DFT-PBEsol gives Sn7GeSi6C2 in Pm a volume of the conventional unit cell (16 atoms) of 373.8 Å³ and a volume per atom of 23.37 Å³. PET-MAD-S 1.6+D3(BJ) (machine-learned potential) gives SnHf3O8 in Cmmm a volume of the conventional unit cell (24 atoms) of 296.5 Å³. DFT (r2SCAN) predicts that Y2Pt3Zn in Pmc2_1 has a volume of the conventional unit cell (12 atoms) of 233.5 Å³ and a volume per atom of 19.46 Å³. HISS predicts that antifluorite dimagnesium germanide has a volume of the conventional unit cell (Z = 4) of 258.2 Å³. SevenNet-l3i5 (machine-learned potential) gives cubic rubidium nickel trifluoride in Pm-3m a volume of the conventional unit cell of 70.70 Å³ and a number of atoms in the cell of 5. r2SCAN+rVV10 predicts that Sc2Sn3Te6 in C2/m has a volume of the conventional unit cell of 698.3 Å³ and a number of formula units Z of 2. r2SCAN+rVV10 gives K4MgSi2Se2 in P-42m a volume of the conventional unit cell (Z = 2) of 531.4 Å³. DFT (r2SCAN) gives Zr2Pt3Al in R-3m a volume of the conventional unit cell (hexagonal axes) of 307.2 Å³, a number of atoms in the cell of 18 and a volume per atom of 17.07 Å³. DFT-PBEsol predicts that La3Fe2Co6Ni in R-3m has a volume of the conventional unit cell (hexagonal axes, 36 atoms) of 523.8 Å³ and a volume per atom of 14.55 Å³. DFT-PBEsol gives Ni2Co5Cu in Cmmm a volume of the conventional unit cell of 167.8 Å³ and a number of atoms in the cell of 16. DFT (r2SCAN) gives LaSc2Al3 in P4/mmm a volume of the conventional unit cell of 131.1 Å³, a number of formula units Z of 1 and a volume per atom of 21.85 Å³. revPBE gives PtNi2Sn in Fm-3m a volume of the conventional unit cell (16 atoms) of 235.6 Å³. DFT (r2SCAN) gives LaNi5Ge3 in Cmcm a volume of the conventional unit cell (Z = 4) of 535.0 Å³. DFT (r2SCAN) predicts that TCP in R-3m has a volume of the conventional unit cell (hexagonal axes) of 444.2 Å³ and a number of atoms in the cell of 39. hybrid DFT (HSE06) predicts that ZnCPN in Fdd2 has a volume of the conventional unit cell of 1192 Å³, a number of formula units Z of 16 and a volume per atom of 18.63 Å³. DFT (r2SCAN) gives MgGa2SnN4 in Pmm2 a volume of the conventional unit cell of 101.5 Å³, a number of formula units Z of 1 and a volume per atom of 12.68 Å³.